Simulation summary

When Sr$_3$SbN (P6$_3$/mmc) is calculated with a photodiode's simulation (drift-diffusion, with HSE06's gap and carriers and r2SCAN+rVV10's spectrum), the bandwidth-efficiency product is 0.00 GHz and the QE (λ = 980 nm) is 0.00 %.